crystal; space group; system; theory; (+1/0) CTL above the VBM [eV]; (+1/0) CTL below the CBM [eV]
SrBe2N2; I4/mcm; Eu on Sr's site; DFT-HSE06; 1.35; 1.71